First-principles data

CsIn3 (I-4m2, no. 119)
functional: r²SCAN
unit cell volume (24 atoms): 859.7 Å³

iodine dioxide fluoride (Cc, no. 9)
functional: SevenNet-0+D3(BJ) (machine-learned potential)
unit cell volume: 260.2 Å³
number of formula units Z: 4

ordered Hf0.75Ti0.25C (Pmmm, no. 47)
functional: PBEsol
unit cell volume: 93.49 Å³
number of atoms in the cell: 8
volume per atom: 11.69 Å³

Ra3Sc2O6 (I4/mmm, no. 139)
functional: r²SCAN
unit cell volume (Z = 2): 391.6 Å³

thorium nitride fluoride (P4/nmm, no. 129)
functional: r²SCAN+rVV10
unit cell volume: 95.28 Å³
number of formula units Z: 2

BaIrGe3 (I4mm, no. 107)
functional: PBEsol
unit cell volume: 207.8 Å³
number of atoms in the cell: 10

Nb4MoGa (P4/mcc, no. 124)
functional: MACE-MPA-0 (machine-learned potential)
unit cell volume (12 atoms): 212.9 Å³
volume per atom: 17.74 Å³

Tl2Hg3Te4 (C2/c, no. 15)
functional: r²SCANh
unit cell volume (36 atoms): 1227 Å³